## orthorhombic indium gallium telluride InGaTe2 in No. 23
PBE results
unit cell volume: 499.9 Å³
number of atoms in the cell: 16
volume per atom: 31.24 Å³

## monoclinic In2 Na2 Se3 Te1 in No. 5
r2SCAN results
cell volume V: 514.0 Å³
number of formula units Z: 2

## Pb2CdZnSe4 in Pmmm
PBEsol results
unit cell volume: 196.8 Å³
number of formula units Z: 1

## monoclinic Ti-W-Al compound TiWAl6 in No. 12
r2SCAN results
unit cell volume (16 atoms): 241.7 Å³

## tetragonal lanthanum nickel phosphide LaNi4P3 in No. 123
r2SCAN results
cell volume V: 116.7 Å³
number of formula units Z: 1

## ZrSnGeSi3N8 in R3m
PET-MAD-S 1.6 (machine-learned potential) results
volume of the conventional unit cell (hexagonal axes): 430.4 Å³
number of atoms in the cell: 42

## monoclinic sodium calcium zirconium oxide Na2CaZrO4 in No. 12
MACE-MPA-0+D3(BJ) (machine-learned potential) results
unit cell volume (16 atoms): 207.1 Å³

## trigonal lutetium bismuth antimonide Lu3BiSb2 in No. 164
r2SCAN results
volume of the unit cell (Z = 1): 171.7 Å³

## orthorhombic O4 Si1 Sn1 in No. 69
r2SCAN results
cell volume (48 atoms): 1095 Å³
volume per atom: 22.81 Å³

## tetragonal Mg-Cu-Al compound Mg4CuAl in No. 97
PBEsol results
unit cell volume: 230.5 Å³
number of atoms in the cell: 12
volume per atom: 19.21 Å³

## Ca3PbH2 in Cmcm
r²SCAN+SOC results
unit cell volume: 532.0 Å³
number of atoms in the cell: 24
volume per atom: 22.17 Å³

## TiO2(B) in No. 12
PBE results
volume of the unit cell (Z = 8): 292.3 Å³

## orthorhombic B3 N2 P1 in No. 44
PBEsol results
unit-cell volume (12 atoms): 91.73 Å³
volume per atom: 7.644 Å³

## orthorhombic lanthanum yttrium oxide LaY2O4 in No. 63
HSE06 results
cell volume V (28 atoms): 411.2 Å³

## cubic Ti-Nb compound TiNb in No. 227
HSE12s results
unit cell volume (Z = 8): 280.6 Å³

## Pb4SnSTe4 in I4mm
r²SCAN+rVV10 results
unit cell volume: 647.7 Å³
number of formula units Z: 2

## PbAgOF in P4/nmm
PBE results
volume of the conventional unit cell (Z = 2): 128.2 Å³
volume per atom: 16.03 Å³

## monoclinic sodium antimonide NaSb2 in No. 12
LDA results
unit cell volume (12 atoms): 367.9 Å³
volume per atom: 30.66 Å³

## cubic Mg-Zr-Co compound MgZrCo2 in No. 225
r2SCAN results
cell volume V (16 atoms): 229.8 Å³

## Kr in P63/mmc
r²SCAN+D3(BJ) results
volume of the conventional unit cell (2 atoms): 92.67 Å³

## cubic scandium bismuth telluride Sc4Bi3Te in No. 221
r2SCAN results
conventional cell volume: 214.0 Å³
number of atoms in the cell: 8

## triclinic cesium rubidium thallium bromide Cs3RbTlBr5 in No. 1
PBEsol results
unit-cell volume (10 atoms): 430.3 Å³

## tetragonal Ta-Nb-Pd compound TaNbPd in No. 129
r2SCAN results
unit cell volume: 101.5 Å³
number of formula units Z: 2
volume per atom: 16.92 Å³

## orthorhombic titanium vanadium carbide TiV2C2 in No. 71
PBEsol results
volume of the unit cell: 108.3 Å³
number of atoms in the cell: 10